Computed values

Within r2SCAN meta-GGA, Ir3Os7La10Si10 (P-4m2) is found to have a volume of the unit cell of 648.6 Å³ and a number of atoms in the cell of 30.
Within SevenNet-0 (machine-learned potential), Hg2Cd4S3TeSe2 (Cm) is found to have a unit cell volume (Z = 2) of 702.9 Å³ and a volume per atom of 29.29 Å³.
Within DFT-LDA, LiAsH6 (R-3) is found to have a unit-cell volume (hexagonal axes) of 183.4 Å³ and a number of atoms in the cell of 24.
Ni2CaPH (Cmcm) was studied in r2SCAN meta-GGA, where its unit cell volume equals 242.4 Å³ and its number of formula units Z equals 4.
YSi2 (P6/mmm) was studied in HSEsol, where its cell volume equals 55.47 Å³, its number of atoms in the cell equals 3 and its volume per atom equals 18.49 Å³.
Within r2SCAN meta-GGA, MnSi2 (P4/mmm) is found to have a unit-cell volume (3 atoms) of 38.37 Å³.
CuAgO2 (Pmmm) was studied in PET-OMAD-S (machine-learned potential), where its volume of the conventional unit cell (Z = 1) equals 50.21 Å³ and its volume per atom equals 12.55 Å³.
PtCaO3 (Cmcm) was studied in DFT (PBEsol), where its volume of the unit cell equals 225.6 Å³ and its number of atoms in the cell equals 20.
Within AM05, zinc-blende AlP (F-43m) is found to have a cell volume of 164.8 Å³ and a number of formula units Z of 4.
Within SevenNet-0 (machine-learned potential), CuLiN (Pmn21) (remark: doubtful: it relaxed to a cell whose proportions differ from the given one's by over 8%) is found to have a cell volume of 65.25 Å³ and a number of atoms in the cell of 6.
Within mBEEF, AlNi2Y (P4/mmm) is found to have a cell volume (4 atoms) of 60.45 Å³.
Within DFT (PBEsol), ordered Mg1.5Zn1.5PdAu2 (Imm2) is found to have a volume of the conventional unit cell of 374.2 Å³ and a number of atoms in the cell of 24.
Within DFT (PBE), CuCe2As4 (I-4m2) is found to have a cell volume (14 atoms) of 300.6 Å³ and a volume per atom of 21.47 Å³.
InAuSe2 (I-42m) was studied in r2SCAN meta-GGA, where its cell volume (16 atoms) equals 462.7 Å³.
Within DFT (PBEsol), CoRuTa (P63/mmc) is found to have a conventional cell volume of 80.65 Å³ and a number of atoms in the cell of 6.
NbTa5C4 (P4/m) was studied in AM05, where its unit-cell volume equals 117.7 Å³ and its number of formula units Z equals 1.
Within r²SCAN+U, V2PbO6 (C2/m) is found to have a volume of the conventional unit cell of 275.0 Å³ and a number of atoms in the cell of 18.
Within DFT (PBE), CsCl-type CsBr (Pm-3m) is found to have a volume of the unit cell (Z = 1) of 84.54 Å³ and a volume per atom of 42.27 Å³.
Sn4Ge2PbSi (Cm) was studied in r2SCAN meta-GGA, where its unit cell volume (Z = 2) equals 489.5 Å³.
SnNa4O4 (P-1) was studied in r2SCAN meta-GGA, where its unit cell volume (18 atoms) equals 267.1 Å³ and its volume per atom equals 14.84 Å³.
Al3P2As (Cm) was studied in DFT (PBE), where its volume of the unit cell equals 522.6 Å³, its number of atoms in the cell equals 24 and its volume per atom equals 21.78 Å³.
Sn8Cu2CoIn (I4/mmm) was studied in DFT (PBEsol), where its unit-cell volume (24 atoms) equals 551.2 Å³.
RhPtW6 (P4/mmm) was studied in DFT (PBEsol), where its unit-cell volume equals 122.3 Å³ and its number of formula units Z equals 1.
Within r²SCAN+U, Cu24AgDy4Na3O32 (Im-3) is found to have a unit cell volume (Z = 2) of 1367 Å³.